MnPd4Ag3 [I4/mmm] was studied in DFT-r2SCAN, where its absorption of a small sphere in water (400 to 700 nm) equals 18 μm²/μm³ and its absorption of a small sphere in water (700 to 1350 nm) equals 6.2 μm²/μm³.

Within DFT-r2SCAN, YZrCo8B2 [Cmmm] is found to have a states at the Fermi level per eV per atom of its element (Y 4d) of 0.32, a states at the Fermi level per eV per atom of its element (Zr 4d) of 0.52, a states at the Fermi level per eV per atom of its element (Co 3d) of 0.95 and a states at the Fermi level per eV per atom of its element (B 2p) of 0.22.

Ti2VO6 [Pnnm] was studied in r2SCAN+U, where its quadrupole coupling size (V) equals 2.02 MHz and its highest NQR line (V) equals 0.430 MHz.

Within DFT-PBEsol, CdZrSi2O7 [C2] (uniaxial [100] strain of -3%) is found to have a calculated band gap of 3.72 eV.

TaIr [Cmcm] was studied in DFT-HSE06, where its energy of formation equals -0.77 eV per atom.

Within r2SCAN+rVV10, C11H10CdN2O5 [P-1] is found to have a mean electron mass of 9.60 electron masses.

TaVW4Mo2 [P-4m2] was studied in DFT-r2SCAN, where its lattice constant a equals 4.462 Å and its lattice constant c equals 6.313 Å.

TlMgMnBr5 [C2/c] was studied in r2SCAN+U+rVV10, where its mean electron mass equals 1.30 electron masses.